Compound	Symmetry	Method	Result
KRb3Cd2Cl4Br4	Amm2	HSE06	cell volume V 944.7 Å³; number of formula units Z 2; volume per atom 33.74 Å³
SrPdSb	P6$_3$/mmc, hexagonal	PET-OMat-S (machine-learned potential)	cell volume V 167.1 Å³; number of atoms in the cell 6
Sc$_2$S$_3$	C2/m, monoclinic	WC	cell volume V 413.3 Å³; number of formula units Z 4
ordered InAs$_{0.8}$Sb$_{0.2}$	Imm2, orthorhombic	r²SCAN	cell volume V (20 atoms) 595.2 Å³
Mn4Pr3PbO12	Pm	r²SCAN	cell volume V (20 atoms) 233.4 Å³; volume per atom 11.67 Å³
Nb$_3$Mn$_2$Fe	P4/mmm, tetragonal	MACE-MPA-0 (machine-learned potential)	cell volume V 86.77 Å³; number of formula units Z 1; volume per atom 14.46 Å³
PtTaNbTe$_6$	Cm, monoclinic	r2SCAN+rVV10	cell volume V (18 atoms) 493.1 Å³
Rb2SrBeH6	C2/m	r²SCAN	cell volume V 690.0 Å³; number of atoms in the cell 40
ordered NaBr$_{0.5}$Cl$_{0.5}$	P4/mmm, tetragonal	PET-OMat-S (machine-learned potential)	cell volume V (4 atoms) 101.5 Å³; volume per atom 25.38 Å³
Mn$_3$SO$_6$	R3, rhombohedral	PET-OMat-S (machine-learned potential)	cell volume V (hexagonal axes, 30 atoms) 315.1 Å³
Mn$_2$GaB$_2$	Cmmm, orthorhombic	r²SCAN	cell volume V (10 atoms) 99.50 Å³
NaBiTi$_2$O$_6$	C2/c, monoclinic	HISS	cell volume V 627.9 Å³; number of atoms in the cell 40; volume per atom 15.70 Å³
ThPo$_2$I$_2$	C2/m, monoclinic	r2SCAN+rVV10	cell volume V (Z = 4) 823.0 Å³
Cu$_3$FeSc$_2$Rh$_2$O$_9$	P$\bar{6}$m2, hexagonal	r2SCAN+U	cell volume V 203.5 Å³; number of formula units Z 1
Hf5NbS8	Pm	r²SCAN	cell volume V (14 atoms) 299.9 Å³
Ca$_4$Cu$_3$AuGa$_2$	Cm, monoclinic	r²SCAN	cell volume V (Z = 2) 422.2 Å³; volume per atom 21.11 Å³
LaMn$_2$P$_2$	I4/mmm, tetragonal	r²SCAN	cell volume V 185.4 Å³; number of atoms in the cell 10
Pb$_2$ScNbO$_6$	P4/mmm, tetragonal	SevenNet-0 (machine-learned potential)	cell volume V (10 atoms) 139.4 Å³
Mg$_3$CdHg$_2$Zn$_2$Te$_8$	C2, monoclinic	PBEsol+D3(BJ)	cell volume V 990.3 Å³; number of formula units Z 2
ordered CuS$_{0.5}$Te$_{0.5}$	I$\bar{4}$2d, tetragonal	PBEsol	cell volume V 323.0 Å³; number of atoms in the cell 16
Zr$_2$V$_2$CN$_3$	Cmmm, orthorhombic	r²SCAN	cell volume V 172.8 Å³; number of formula units Z 2; volume per atom 10.80 Å³
Pa$_2$AlC$_2$	I4/mmm, tetragonal	PBEsol	cell volume V (Z = 2) 160.2 Å³
Ta3W2Mo3	Imm2	PBEsol	cell volume V 259.3 Å³; number of atoms in the cell 16; volume per atom 16.21 Å³
MoAs$_2$O$_7$	P2$_1$/c, monoclinic	r2SCAN+U+rVV10	cell volume V 556.8 Å³; number of atoms in the cell 40
KC$_2$O$_3$F$_3$	Cm, monoclinic	r²SCAN	cell volume V 254.7 Å³; number of atoms in the cell 18
Co$_3$PtAl$_4$	R$\bar{3}$m, rhombohedral	r²SCAN	cell volume V (hexagonal axes, Z = 3) 295.0 Å³
CaMgSn2O6	R3	r²SCAN	cell volume V (hexagonal axes) 366.9 Å³; number of atoms in the cell 30
PbHfSiO$_5$	P$\bar{1}$, triclinic	r²SCAN	cell volume V (Z = 2) 212.8 Å³; volume per atom 13.30 Å³
NiZrSe$_5$	Pnma, orthorhombic	r2SCAN+rVV10	cell volume V (Z = 4) 631.7 Å³; volume per atom 22.56 Å³
Pd25Ge9	P-3	r²SCAN	cell volume V (Z = 1) 505.6 Å³; volume per atom 14.87 Å³
Nb$_5$VSn$_2$	P$\bar{4}$m2, tetragonal	PET-MAD-S 1.6 (machine-learned potential)	cell volume V 145.1 Å³; number of atoms in the cell 8; volume per atom 18.14 Å³
InTe$_2$	Pnnm, orthorhombic	r2SCAN+rVV10	cell volume V 431.3 Å³; number of formula units Z 4; volume per atom 35.94 Å³